Within DFT-r2SCAN, the (2-21) surface plane of Ca4HfN4 (P-1, No. 2) (Ca4HfN4 termination above Ca4HfN4) is found to have a surface energy of 1.51 J/m². The (110) surface plane of α-MnO2 was studied in r²SCAN+U, where its surface energy equals 0.96 J/m².